Computed values

r2SCAN meta-GGA run on tetragonal PbZrO3 (lead zirconium oxide) in P4mm, No. 99 finished: unit cell volume = 73.16 Å³, number of formula units Z = 1
HSE06 hybrid DFT run on tetragonal Ba2F2OSe2Ta2 in I4/mmm, No. 139 finished: unit cell volume = 349.9 Å³, number of atoms in the cell = 18, volume per atom = 19.44 Å³
MACE-MPA-0 (machine-learned potential) run on cubic Al2Sn in Fm-3m, No. 225 finished: cell volume V = 293.1 Å³, number of formula units Z = 4, volume per atom = 24.42 Å³
SevenNet-l3i5 (machine-learned potential) run on tetragonal CrFe4V5 in P4/mmm, No. 123 finished: unit cell volume = 123.2 Å³, number of formula units Z = 1